First-principles data

| formula | symmetry | functional | result |
|---|---|---|---|
| intermetallic LaAg5 | P6/mmm, #191 | vdW-DF3-opt1 | V/N 20.7 Å3/atom |
| intermetallic NiBi2 | C2/m, #12 | r2SCAN | shear modulus G 18.8 GPa; Young modulus 49.4 GPa; Poisson ratio (ν) 0.31; density ρ 10.9 g/cm³; bulk modulus (K) 41.4 GPa; universal anisotropic index 1.2 |